ZrHf3N in Pm-3m by LDA → E_form -0.91 eV/atom